First-principles data

* In5YSr4 (space group P4/mmm, tetragonal): r²SCAN formation energy per atom -0.6 eV/atom
* Rh12PtCo2 (space group I4/m, tetragonal): PET-OMat-S (machine-learned potential) bulk modulus K 222 GPa
* Cs(C2HO4)(C2H2O4)·2H2O (space group P-1, triclinic), (100) facet, top layer H (out of CsH2), then HO, from the bulk band edges: r²SCAN+rVV10 surface ionisation energy 6.3 eV
* Bi2Te3-type indium sesquitelluride: HSE06 + spin-orbit coupling Seebeck coefficient S of the undoped material at 600 K 10 μV K⁻¹